DFT results

According to r²SCAN+rVV10, La2Pt2Bi in P4/mbm, no. 127 has a plasma frequency of 3.95 eV, a square root of the mean-square Fermi velocity of 5.31 ×10⁵ m/s, a resistivity–mean free path product (ρλ) of 18.0 ×10⁻¹⁶ Ω m², a minimum plasma frequency of 3.59 eV, a maximum Drude plasma frequency of 4.59 eV and a resistivity–mean free path product along the best axis of 14.4 ×10⁻¹⁶ Ω m².
According to DFT (PBEsol), TaPt2Ni in I-4m2, no. 119 has an incompressibility of 277 GPa.
At the r2SCAN meta-GGA level, ZrTi2Sn in Cmcm, no. 63 shows an average QTAIM charge of Zr of 1.23 e and an average QTAIM charge of Sn of -1.92 e.
According to r²SCAN+rVV10, SrAg2SiSe4 (010) in I222, no. 23 (top layer 2 Se, then SrAg2Si) has a scalar surface stress ½ Tr f (positive if tensile) of 1.1 N/m.
According to r2SCAN meta-GGA, Zr on Si's site next to a vacancy of Si in α-quartz SiO2 in P3221 (remark: Zr_Si–v_Si(-4) can rearrange into a lower defect; Zr_Si–v_Si(-4) has rearranged away from the named sites; Zr_Si–v_Si(-4) may not be converged; Zr_Si–v_Si can rearrange into a lower defect; v_Si(-4) may not be converged) has a complex binding energy ((Zr_Si–V_Si)^4- formed from Zr_Si^0 + V_Si^4-, > 0 is attractive) of 1.57 eV.
According to mBEEF, antiperovskite La3InO has a density of states N(E) averaged over approximately E_F ± 0.2 eV of 0.651 states/eV per atom.
At the r2SCAN meta-GGA level, BaAg2In2 in I4/mmm, no. 139 shows a 5d-projected local density of states at the Fermi level per eV per barium atom of 0.74, a 4d-projected local density of states at the Fermi level per eV per silver atom of 0.058, a 5s-projected local density of states at the Fermi level per eV per indium atom of 0.065 and a 5p-projected local density of states at the Fermi level per eV per indium atom of 0.71.
At the HSE06 hybrid DFT level, Sc4Ir2Si (0001) in R-3m, no. 166 (14.6 Å slab) shows a density of states N(E) averaged over approximately E_F ± 0.2 eV of 0.454 states/eV per atom.
According to r²SCAN+U, MgCrF5 in P2_1/c, no. 14 has a hole effective mass m_h* at 4° from the (100) normal of 7.9 m_e, a hole effective mass along b of 9.3 m_e and a hole effective mass at 4° from the c axis of 36 m_e.
At the r²SCAN+rVV10 level, ZrAuIn in P-62m shows a mass per unit volume of 11.09 g/cm³, an energy above the convex hull of competing phases of 95 meV per atom, an E_coh per atom of 4.66 eV atom⁻¹ and a D(E_F) of 0.56 per eV per atom.
According to r2SCAN meta-GGA, Sc4Co7Ge6 in Im-3m, no. 229 has a 3d-projected local density of states at the Fermi level per eV per scandium atom of 0.29, a 3d-projected local density of states at the Fermi level per eV per cobalt atom of 0.35, a 4s-projected local density of states at the Fermi level per eV per germanium atom of 0.010 and a 4p-projected local density of states at the Fermi level per eV per germanium atom of 0.14.
According to PET-OMat-S (machine-learned potential), Mg3Sc2Ru in P4/mmm, no. 123 has an incompressibility of 55 GPa.
According to r²SCAN+rVV10, C8H20Br4N2Pb in P2_1/c, no. 14 has an elastic shear modulus of 5.7 GPa, a Young's modulus E of 15.0 GPa, a Poisson's ratio ν of 0.32, a mass per unit volume of 2.71 g/cm³, a bulk modulus B of 13.3 GPa and a universal anisotropy index A^U of 0.83.
According to r2SCAN meta-GGA, ZnO in P3m1, no. 156 has a hole effective mass m_h* harmonically averaged over directions of 0.530 m_e and an optical transition energy (median) of 7.965 eV. When ZnO (wurtzite, P63mc) is measured, the hole mass is 0.59 m_e.
At the DFT (PBEsol) level, cubic perovskite CsCdCl3 (remark: without LO-TO splitting) shows a highest-frequency Γ mode without LO–TO splitting of 234 cm^-1.
At the r²SCAN + spin-orbit coupling level, p-type carriers in SrGaAlS4 in P4/nbm, no. 125 shows a thermopower at 300 K for a doping level of 1e+18 cm⁻³ of 653 uV/K, a thermopower at 300 K for a doping level of 1e+19 cm⁻³ of 455 uV/K, a thermopower at 300 K for a doping level of 1e+20 cm⁻³ of 259 uV/K and a thermopower at 300 K for a doping level of 1e+21 cm⁻³ of 78 uV/K.
According to r²SCAN with HSE06 band edges, a S atom occupying a P lattice site (SP) in HgP2 in P4_32_12, no. 96 (8b position, fractional coordinates 0.02, 0.02, 0.63) has a (+/−) thermodynamic transition level above the valence band edge of 1.32 eV and a (+/−) thermodynamic transition level below the conduction band edge of 0.49 eV.
At the DFT (PBEsol) level, Hf3Ru2Pd in P4/mmm, no. 123 shows a density of states N(E) averaged over approximately E_F ± 0.2 eV of 0.583 states/eV per atom, an arithmetic mean of the Voigt and Reuss shear moduli of 68.39 GPa, a polycrystalline Young's modulus (Hill) of 183.3 GPa, a stiffness matrix element C11 of 316.1 GPa, a stiffness matrix element C12 of 118.7 GPa and a stiffness matrix element C13 of 157.4 GPa.
According to HSE06 hybrid DFT, LaSb3Te6 in P2_1/m, no. 11 has a computed lowest direct bandgap of 0.90 eV, a computed electronic band gap E_g with SOC included of 0.63 eV and a computed spin-orbit-corrected direct band-gap energy of 0.76 eV.
According to r2SCAN meta-GGA, the neutral La vacancy (VLa) (17-fold site) in La5Si3O in Fmmm, no. 69 (supercell of 36 atoms) has an average nearest-neighbor outward relaxation at the defect site of 0.323 Å and a largest atomic shift in the host crystal of 0.656 Å.
According to r²SCAN+rVV10, amorphous Ga2O3–GeO2–SiO2 (35.1 mol% Ga2O3, 37.8 mol% GeO2, 27 mol% SiO2) (remark: a learned potential made the glass) has a dens. of 4.08 g/cm³.
According to r2SCAN meta-GGA, Sc2Ni3Pd3 in Pmmm, no. 47 has a plasma frequency of 3.93 eV, a square root of the mean-square Fermi velocity of 3.19 ×10⁵ m/s, a resistivity–mean free path product (ρλ) of 13.1 ×10⁻¹⁶ Ω m², a minimum plasma frequency of 3.76 eV, a maximum Drude plasma frequency of 4.05 eV and a resistivity–mean free path product along the best axis of 12.7 ×10⁻¹⁶ Ω m².
According to HSE06 hybrid DFT, Na3Mn3GeO8 in C2/m, no. 12 has a largest sphere-integrated Mn moment magnitude of 3.35 μ_B.
At the r²SCAN+rVV10 shifted to the HSE06 gap level, CsSmSiS4 in P2_12_12_1, no. 19 shows a zero-frequency electronic refractive index of 2.14, an ε_inf of 4.60, an optical constant n at 589 nm of 2.22, a zero-frequency electronic birefringence Δn(0) of 0.057, a refractive-index anisotropy at 589 nm of 0.070 and an Abbe value of 21.